Simulation summary

We ran DFT (PBE) on Pb4Sb2O (I4/mmm, #139) and found that its unit cell volume (Z = 2) is 416.6 Å³.